DFT results

cubic perovskite HfO3Pb
functional: r2SCAN+rVV10
conventional cell volume (5 atoms): 69.39 Å³

Cs2InGaF6 in P1
functional: r2SCAN
conventional cell volume: 207.2 Å³
number of atoms in the cell: 10

B2NP in P3m1
functional: r2SCAN
conventional cell volume (Z = 1): 35.14 Å³

CsI6LaTl2 in R3
functional: MS1
conventional cell volume (hexagonal axes): 1616 Å³
number of formula units Z: 3

epsilon-TiH2 in I4/mmm
functional: MACE-MPA-0 (machine-learned potential)
remark: doubtful: it relaxed to a cell whose proportions differ from the given one's by over 8%
conventional cell volume (6 atoms): 42.54 Å³

CuSr in R-3m
functional: vdW-DF-C09
conventional cell volume (hexagonal axes, 12 atoms): 347.7 Å³
volume per atom: 28.98 Å³

MgCd2O3 in P-3m1
functional: PBE
conventional cell volume: 73.85 Å³
number of formula units Z: 1

CGeSiSn in P3m1
functional: r2SCAN
conventional cell volume (Z = 3): 222.3 Å³

c-N4Zr3
functional: r2SCAN+rVV10
conventional cell volume: 308.8 Å³
number of formula units Z: 4
volume per atom: 11.03 Å³

CuPdScY in P4/nmm
functional: r2SCAN
conventional cell volume: 154.2 Å³
number of formula units Z: 2
volume per atom: 19.28 Å³

SeZr2 in P63/mmc
functional: r2SCAN
conventional cell volume: 131.6 Å³
number of atoms in the cell: 6

PoO2 in Fm-3m
functional: SOGGA
conventional cell volume (12 atoms): 160.1 Å³
volume per atom: 13.34 Å³

CaTiIrAl in P-42m
functional: PBEsol
conventional cell volume (16 atoms): 266.3 Å³
volume per atom: 16.65 Å³

CuMg4Se5 in I4/mmm
functional: SevenNet-0 (machine-learned potential)
conventional cell volume: 407.2 Å³
number of formula units Z: 2

Hg4Pd2PrTl3 in I-4m2
functional: r2SCAN+rVV10
conventional cell volume: 478.2 Å³
number of formula units Z: 2
volume per atom: 23.91 Å³

Li2HgGeS2Se2 in Fmm2
functional: r2SCAN
conventional cell volume (Z = 4): 733.3 Å³